Computed values

1. CdBe2Te3 (Cc): r2SCAN+rVV10 unit-cell volume (24 atoms) 621.8 Å³, volume per atom 25.91 Å³
2. In6Te4Se3S (P1): PET-OMat-S (machine-learned potential) unit-cell volume 404.8 Å³, number of atoms in the cell 14, volume per atom 28.91 Å³
3. monoclinic GaInO3 (#12): SevenNet-0 (machine-learned potential) unit-cell volume 242.0 Å³, number of atoms in the cell 20
4. half-Heusler PdMgSb: PBE unit-cell volume 256.3 Å³, number of formula units Z 4
5. Zn2HgSe2Te (Cm): WC unit-cell volume (12 atoms) 313.7 Å³
6. Ga3Ta5Ti2C4 (#166): r²SCAN unit-cell volume (hexagonal axes) 573.3 Å³, number of formula units Z 3, volume per atom 13.65 Å³
7. TlLi2SbBr6 (#148): LDA unit-cell volume (hexagonal axes) 893.2 Å³, number of formula units Z 3
8. Ru6Ti5Sb3 (#160): r²SCAN unit-cell volume (hexagonal axes) 699.3 Å³, number of formula units Z 3, volume per atom 16.65 Å³